PbTe (#194) by r2SCAN+rVV10 shifted to the HSE06 gap → real part of the refractive index at 589 nm with the electric field perpendicular to c 6.28, n (E ∥ c, λ = 589 nm) 8.39 [measured: PbTe (Fm-3m): refractive index 5.5 (at 10600 nm, 298 K)]
(NH<sub>4</sub>)<sub>2</sub>Ni(SO<sub>4</sub>)<sub>2</sub>·6H<sub>2</sub>O (#14) by r2SCAN+U+rVV10 shifted to the HSE06 gap → refractive index at 589 nm in a direction 8° from the a axis 1.53, index of refraction for b-polarized light (589 nm) 1.54, refractive index at 589 nm nearly normal to the ab plane 1.54 [measured: refractive index 1.5007 (monoclinic, at 589 nm)]